{"formula": "CaLaPd2Sb2", "sg": "P-3m1", "xc": "r²SCAN", "volume of the conventional unit cell (Z = 1) [Å³]": 150.5}